DFT results

Calculations on BaRuO4F (C2/m) with HSE06 yield a theoretical widest gap near the Fermi level of 1.623 eV, a theoretical gap between filled and empty levels of 1.253 eV and a largest spin moment on one atom of 0.529 μB.
Calculations on trigonal In2GaAl3P6 (No. 157) with PET-OMat-S+D3(BJ) (machine-learned potential) yield a volume of 21.9 Å³/atom.
With mBEEF, we obtain for cubic ScCuZnAl (No. 216) a density of states within about 0.2 eV of the Fermi level of 0.273 states/eV per atom and a mean Fermi velocity of 8.605 10⁵ m/s.
Calculations on trigonal ZrSn2S5Se (No. 156) (-0.8% isotropic strain within the (0001) plane) with PET-OMat-S+D3(BJ) (machine-learned potential) yield a lowest optical phonon at the zone centre (negative if imaginary) of 23.55 cm⁻¹.
Calculations on trigonal HfSnPtS6 (No. 156) with HSE06+D3(BJ) yield a formation energy of -0.99 eV/atom.
Calculations on orthorhombic ordered Cd0.6Hg0.4S0.8Te0.2 (No. 44) with PET-MAD-S 1.6 (machine-learned potential) yield a formation energy of -0.54 eV/atom.
With PBEsol, we obtain for FeTi2Si2 (C2/m) (-3% biaxial strain in the (001) plane) a volume of 13.2 Å³/atom.
Calculations on tetragonal Li2Co2Pt5Ga3 (No. 129) with r²SCAN yield a theoretical band gap of 0.00 eV.
With r2SCAN+rVV10, we obtain for amorphous (TiO2)0.497(SiO2)0.373(Ta2O5)0.13 (remark: a learned potential made the glass) a harmonic heat capacity (100 K) of 0.194 J/(g K), a harmonic heat capacity (150 K) of 0.299 J/(g K), a harmonic heat capacity (200 K) of 0.383 J/(g K), a harmonic heat capacity (250 K) of 0.450 J/(g K), a harmonic heat capacity (300 K) of 0.502 J/(g K) and a harmonic heat capacity (400 K) of 0.576 J/(g K).
Calculations on a slab model of the (11-20) surface of ScTlGeCl6 (ca. 10 Å thick, in the ordered crystal's own setting, outermost Cl sites occupied by Br) with r²SCAN yield an electron affinity of 3.61 eV.
Calculations on Ni5Ga3Ge2 (Cmcm) with r²SCAN yield an electrons per atom (filled shells, Ge 4s) of 1.4, a band centre from the Fermi level (filled shells, Ge 4s) of -9.45 eV, an electrons per atom (filled shells, Ge 4p) of 2.9 and a band centre from the Fermi level (filled shells, Ge 4p) of -4.36 eV.
With r²SCAN, we obtain for tetragonal Sc3Ir2Ga (No. 123) a mean Bader charge (Sc) of 1.58 e, a mean Bader charge (Ir) of -1.80 e and a mean Bader charge (Ga) of -1.14 e.